CsAlS2 [Immm], at 8 GPa
functional: HSE06
lattice parameter a: 5.533 Å
unit-cell parameter b: 6.699 Å
c-axis length: 10.33 Å
ρ: 3.888 g/cm^3
average distance from each atom to its closest neighbor: 2.467 Å
S-site bond length averaged over the 2 nearest neighbours: 2.211 Å

Na4Tb3BiS8 [R-3m]
functional: r²SCAN shifted to the HSE06 gap
refractive index extrapolated to infinite wavelength: 2.36
high-frequency dielectric constant: 5.57
n at 589 nm: 2.50
Δn(λ → ∞): 0.150
birefringence value (Δn) at λ = 589 nm: 0.191
Abbe number Vd: 13